Simulation summary

Q: What does HSEsol give for MnFe3Co2 (Cmmm, #65)?
A: The magnetic moment is 2.6 Bohr magnetons per atom.